We ran PET-OMAD-S (machine-learned potential) on ordered SnS0.2Se0.6Te0.2 (I4mm) and found that its ΔEf is -0.39 eV atom⁻¹.
When ordered Rb1.5Na0.5AuAs (Pm) is calculated with r2SCAN+rVV10, the shortest Au–As bond length is 2.50 Å, the shortest Na–As bond length is 3.16 Å, the shortest Rb–As bond length is 3.36 Å and the shortest Rb–Na bond length is 3.45 Å.
When CoRu5Ir6 (Immm) is calculated with r2SCAN, the theoretical VBM–CBM gap is 0.00 eV.
When K2InI3 (Immm) is calculated with r2SCAN+rVV10, the EFG Vzz (K) is -0.066 ×10²¹ V/m², the EFG asymmetry parameter η at the K site is 0.86, the K quadrupolar coupling constant CQ (absolute value) is 0.096 MHz, the highest nuclear quadrupole resonance frequency of potassium is 0.054 MHz, the EFG Vzz (In) is -0.90 ×10²¹ V/m² and the EFG asymmetry parameter η at the In site is 0.03.